cubic HfPdAgAl (F$\bar{4}$3m)
functional: r²SCAN+SOC
volume of the unit cell (Z = 4): 270.1 Å³

rhombohedral Mg$_{2}$Zn$_{2}$SeTe$_{3}$ (R3m)
functional: GGA-PBE
unit-cell volume (hexagonal axes): 720.8 Å³
number of atoms in the cell: 24
volume per atom: 30.03 Å³

monoclinic KTl$_{2}$InF$_{4}$ (Pm)
functional: GGA-PBEsol
conventional cell volume (8 atoms): 163.8 Å³

cubic TiTaRu$_{2}$ (Fm$\bar{3}$m)
functional: r²SCAN
unit-cell volume: 241.0 Å³
number of atoms in the cell: 16

orthorhombic Sn$_{4}$Si$_{3}$GeO$_{16}$ (Immm)
functional: r²SCAN+rVV10
volume of the conventional unit cell (48 atoms): 479.6 Å³

NiSiP (P213)
functional: r²SCAN
unit-cell volume: 167.6 Å³
number of atoms in the cell: 12

monoclinic Ni$_{3}$Bi$_{2}$Te$_{2}$ (C2/m)
functional: GGA-PBEsol
unit cell volume (14 atoms): 283.4 Å³

orthorhombic Rb$_{2}$ZrSnTe$_{4}$ (Ama2)
functional: r²SCAN+rVV10
cell volume V (Z = 4): 1181 Å³

cubic Li$_{3}$As (Fm$\bar{3}$m)
functional: revPBE+D3(BJ)
cell volume V (Z = 4): 204.9 Å³

Mg2CdZnO4 (Pm)
functional: MACE-MPA-0 (machine-learned potential)
cell volume V (8 atoms): 106.5 Å³
volume per atom: 13.31 Å³

monoclinic Ti$_{9}$O$_{17}$ (Cm)
functional: r²SCAN
cell volume V (52 atoms): 586.6 Å³

trigonal Si$_{3}$C (P$\bar{3}$m1)
functional: DFT-LDA
unit-cell volume (8 atoms): 127.8 Å³